First-principles data

Q: What does r²SCAN give for NpCo2 (R3m, rhombohedral)?
A: The CIE L* is 81, the CIELAB a* is 1, the CIELAB b* (+ yellow, − blue) is 1 and the CIELAB chroma C* is 1.

Q: What does r²SCAN give for YbRh3B2 (P6/mmm)?
A: The CIE L* is 76, the CIELAB a* is 0.00, the CIELAB b* (+ yellow, − blue) is 7 and the CIELAB chroma C* is 7.

Q: What does r²SCAN give for Nb5Rh6Pd (Immm, orthorhombic)?
A: The CIE L* is 83, the CIELAB a* is 0.00, the CIELAB b* (+ yellow, − blue) is 1 and the CIELAB chroma C* is 1.

Task: estimate the r²SCAN result for Hf4InSiC2 (P-6m2).
Answer: CIE L* 76, CIELAB a* 2, CIELAB b* (+ yellow, − blue) 6 and CIELAB chroma C* 6

Task: estimate the r²SCAN result for Ta6W5Ga (Immm, orthorhombic).
Answer: CIE L* 79, CIELAB a* 1, CIELAB b* (+ yellow, − blue) 4 and CIELAB chroma C* 5

Q: What does r²SCAN give for TiVSb (Pmmn)?
A: The CIE L* is 77, the CIELAB a* is 1, the CIELAB b* (+ yellow, − blue) is 0.00 and the CIELAB chroma C* is 1.

Q: What does r²SCAN give for Sr2Pt4In3Sb (P-4m2)?
A: The CIE L* is 84, the CIELAB a* is 0.00, the CIELAB b* (+ yellow, − blue) is 10 and the CIELAB chroma C* is 10.

Q: What does r²SCAN give for Ca2AuGe2Si (Fmmm)?
A: The CIE L* is 72, the CIELAB a* is -4, the CIELAB b* (+ yellow, − blue) is -4 and the CIELAB chroma C* is 5.

Task: estimate the r²SCAN result for VMo2 (Cmcm, orthorhombic).
Answer: CIE L* 82, CIELAB a* -2, CIELAB b* (+ yellow, − blue) 3 and CIELAB chroma C* 4

Task: estimate the r²SCAN result for Y2Pt3ZnGe4 (P-4m2, tetragonal).
Answer: CIE L* 73, CIELAB a* 0.00, CIELAB b* (+ yellow, − blue) 0.00 and CIELAB chroma C* 1

Task: estimate the r²SCAN result for La2Pd4ZnP3 (P-4m2, tetragonal).
Answer: CIE L* 71, CIELAB a* 5, CIELAB b* (+ yellow, − blue) 2 and CIELAB chroma C* 5

Task: estimate the r²SCAN result for YMgRh4Al2 (P4/mmm, tetragonal).
Answer: CIE L* 79, CIELAB a* 1, CIELAB b* (+ yellow, − blue) 13 and CIELAB chroma C* 13

Task: estimate the r²SCAN result for Ca6Al2N (I4/mmm, tetragonal).
Answer: CIE L* 75, CIELAB a* 2, CIELAB b* (+ yellow, − blue) 6 and CIELAB chroma C* 7

Q: What does r²SCAN give for Hf3AuC (Cmcm, orthorhombic)?
A: The CIE L* is 76, the CIELAB a* is 0.00, the CIELAB b* (+ yellow, − blue) is 11 and the CIELAB chroma C* is 11.

Q: What does r2SCAN+rVV10 give for Sr2CaAuN (P4/mmm, tetragonal)?
A: The CIE L* is 50, the CIELAB a* is 8, the CIELAB b* (+ yellow, − blue) is -12 and the CIELAB chroma C* is 14.

Task: estimate the r²SCAN result for MgPdAgAl (F-43m).
Answer: CIE L* 77, CIELAB a* 32, CIELAB b* (+ yellow, − blue) 16 and CIELAB chroma C* 36

Q: What does r²SCAN give for La4Ni3Si (Pmm2, orthorhombic)?
A: The CIE L* is 78, the CIELAB a* is 0.00, the CIELAB b* (+ yellow, − blue) is 1 and the CIELAB chroma C* is 1.

Q: What does r²SCAN give for LaNi4Sn (Cmmm, orthorhombic)?
A: The CIE L* is 81, the CIELAB a* is 2, the CIELAB b* (+ yellow, − blue) is 8 and the CIELAB chroma C* is 8.

Task: estimate the r²SCAN result for CaPd6Ag6 (Immm, orthorhombic).
Answer: CIE L* 79, CIELAB a* 2, CIELAB b* (+ yellow, − blue) 4 and CIELAB chroma C* 5

Q: What does r²SCAN give for LaY2Pd2AgIn3 (Amm2, orthorhombic)?
A: The CIE L* is 78, the CIELAB a* is 1, the CIELAB b* (+ yellow, − blue) is 1 and the CIELAB chroma C* is 2.

Q: What does r²SCAN give for ReN2 (rhenium dinitride) (P21/c, monoclinic)?
A: The CIE L* is 74, the CIELAB a* is -2, the CIELAB b* (+ yellow, − blue) is -1 and the CIELAB chroma C* is 2.

Task: estimate the r²SCAN result for LaAgAuGe2 (I-4m2, tetragonal).
Answer: CIE L* 76, CIELAB a* -3, CIELAB b* (+ yellow, − blue) 0.00 and CIELAB chroma C* 3

Task: estimate the r²SCAN result for LaPd2Au (P4/mmm, tetragonal).
Answer: CIE L* 73, CIELAB a* 8, CIELAB b* (+ yellow, − blue) -1 and CIELAB chroma C* 8

Task: estimate the r²SCAN result for Nb5Pt3O (P63/mcm, hexagonal).
Answer: CIE L* 80, CIELAB a* -1, CIELAB b* (+ yellow, − blue) 4 and CIELAB chroma C* 5

Q: What does r²SCAN give for IrTeSe2 (P1, triclinic)?
A: The CIE L* is 73, the CIELAB a* is -1, the CIELAB b* (+ yellow, − blue) is 1 and the CIELAB chroma C* is 2.

Task: estimate the r²SCAN result for FeIrZn (Imm2, orthorhombic).
Answer: CIE L* 79, CIELAB a* 2, CIELAB b* (+ yellow, − blue) 0.00 and CIELAB chroma C* 2

Q: What does r²SCAN give for YFeAl5 (P4/mmm, tetragonal)?
A: The CIE L* is 78, the CIELAB a* is -1, the CIELAB b* (+ yellow, − blue) is 2 and the CIELAB chroma C* is 2.

Task: estimate the r²SCAN result for La2Ni4InAl (P-3m1, trigonal).
Answer: CIE L* 79, CIELAB a* 0.00, CIELAB b* (+ yellow, − blue) 7 and CIELAB chroma C* 7

Q: What does r²SCAN give for Mg8Pt6Sb (R-3, rhombohedral)?
A: The CIE L* is 82, the CIELAB a* is 0.00, the CIELAB b* (+ yellow, − blue) is 5 and the CIELAB chroma C* is 5.

Task: estimate the r²SCAN result for BaIn2Sn (P21/m, monoclinic).
Answer: CIE L* 79, CIELAB a* 1, CIELAB b* (+ yellow, − blue) -1 and CIELAB chroma C* 1

Task: estimate the r²SCAN result for Sr2PtSn (P21/m).
Answer: CIE L* 69, CIELAB a* 7, CIELAB b* (+ yellow, − blue) 7 and CIELAB chroma C* 10

Q: What does r²SCAN give for Ni4Cu (I4/m, tetragonal)?
A: The CIE L* is 86, the CIELAB a* is 0.00, the CIELAB b* (+ yellow, − blue) is 3 and the CIELAB chroma C* is 3.